Within r²SCAN + spin-orbit coupling, Rb₂CuVS₄ (Fddd, no. 70) (remark: The undoped crystal's own electrons and holes change the coefficient by 10 μV/K or more up to 10¹⁸ per cm³ at 900 K, and the second set's often at heavier doping and lower temperature too. Those values hang on the gap, and on giving electrons and holes the same relaxation time. r2SCAN usually makes a gap too narrow) is found to have an intrinsic σ/τ at 900 K of 0.0019 ×10¹⁸ per Ω m s.